First-principles data

| compound | space group | case | functional | remark | result |
|---|---|---|---|---|---|
| Y6GaAl2 | Immm | - | r2SCAN | - | mean Bader basin volume (Y) 23.0 Å³; mean Bader basin volume (Ga) 42.8 Å³; mean Bader basin volume (Al) 34.0 Å³ |
| Sc3Zr2In | Pmc2_1 | - | r2SCAN | - | largest spin moment within a sphere 0.18 μB |
| Pd(001) on a baddeleyite-type ZrO2(−111) substrate | - | - | r2SCAN+rVV10 | this method failed a lab check: a work of adhesion's change between two substrates | work of separation 1.34 J/m²; work of adhesion (at most twice the metal's surface energy) 1.34 J/m²; contact angle 111 degrees |
| VTe4 | P4/mcc | Cl interstitial defect | r2SCAN+rVV10 | with the framework broken | binding energy of one added Cl atom -0.38 eV |
| ThCr2Si2-type BaRu2As2 | - | (101) surface plane, 3.9 Å film | PBEsol | - | surface electron affinity 4.27 eV |
| Tl2TiBr2Cl4 | C2/m | - | r2SCAN+rVV10 | - | volume 26.9 Å³/atom |
| PdSn4O10 | Pmn2_1 | - | r2SCAN | - | volume 11.8 Å³/atom |
| Rb2HgBi | Cmcm | - | r2SCAN | - | density 5.716 g/cm³; mean distance to the nearest neighbour 3.483 Å; lattice constant a 11.14 Å; lattice constant b 9.108 Å; lattice constant c 6.651 Å; mean distance from the Hg site to its 2 nearest neighbours 3.135 Å |
| Ta2Fe3Pt | P63/mmc | - | r2SCAN | - | field gradient Vzz (Ta) 3.55 ×10²¹ V/m²; quadrupole coupling size (Ta) 272 MHz; highest NQR line (Ta) 58.3 MHz; field gradient Vzz (Fe) -2.82 ×10²¹ V/m²; field gradient's asymmetry (Fe) 0.54 |
| Zn3BN3 | P-6 | - | r2SCAN | - | volume 11.8 Å³/atom |
| Mg3PdAg2 | P-3m1 | - | r2SCAN | - | permittivity at 633 nm (ε1) -11; permittivity at 633 nm (ε2) 6.6 |
| NaBrF2 | P6_3/mmc | at 12 GPa | HSE06 | - | lowest optical phonon at the zone centre (negative if imaginary) -80.10 cm⁻¹ |